With PBEsol, we obtain for the barium cadmium oxide BaCd3O4 (Cmmm) a unit cell volume (16 atoms) of 281.1 Å³. With PBE+D3(BJ), we obtain for ScNbP2Br2 (Pm) a unit cell volume of 136.2 Å³ and a number of formula units Z of 1. With PET-MAD-S 1.6 (machine-learned potential), we obtain for E-phase TiNiSi a unit cell volume of 156.1 Å³, a number of atoms in the cell of 12 and a volume per atom of 13.01 Å³. With PBE+U, we obtain for Zn2Cr2Ta2O9 (C2) a unit cell volume of 708.6 Å³, a number of formula units Z of 4 and a volume per atom of 11.81 Å³. Calculations on KIn4I5 (I4/m) with PBEsol yield a unit-cell volume of 804.6 Å³ and a number of atoms in the cell of 20. Calculations on the scandium gallium nitride ScGa2N3 (Cm) with PBE yield a volume of the conventional unit cell (Z = 4) of 308.4 Å³. Calculations on MgAl2Te3Se (Aem2) with r2SCAN+rVV10 yield a cell volume (28 atoms) of 849.2 Å³. Calculations on Sc3BPb (Pm-3m) with LDA yield a unit-cell volume of 95.47 Å³, a number of formula units Z of 1 and a volume per atom of 19.09 Å³. Calculations on ReSi2N4 (R3m) with r2SCAN yield a volume of the unit cell (hexagonal axes, Z = 3) of 223.4 Å³. With PBEsol, we obtain for the Hf-Zr-Nb-Al compound HfZrNb4Al8 (P4/mmm) a conventional cell volume of 241.2 Å³, a number of atoms in the cell of 14 and a volume per atom of 17.23 Å³. With HSEsol, we obtain for V3Mo3Si2 (R32) a unit-cell volume (hexagonal axes) of 316.1 Å³ and a number of atoms in the cell of 24. With r2SCAN, we obtain for Ca3TaAs3O (Pnma) a cell volume (32 atoms) of 783.0 Å³. Calculations on CsRb2TeF (P4/mmm) with PBEsol+D3(BJ) yield a unit cell volume of 163.4 Å³, a number of atoms in the cell of 5 and a volume per atom of 32.67 Å³. Calculations on LiCo2TeO6 (Fdd2) with r2SCAN+U yield a unit cell volume (80 atoms) of 853.6 Å³ and a volume per atom of 10.67 Å³. With PBEsol, we obtain for ThCr2Si2-type LaCo2Si2 a conventional cell volume of 155.7 Å³ and a number of atoms in the cell of 10. With PET-OMat-S (machine-learned potential), we obtain for YScAsTe (R3m) a unit cell volume (hexagonal axes) of 300.9 Å³ and a number of atoms in the cell of 12.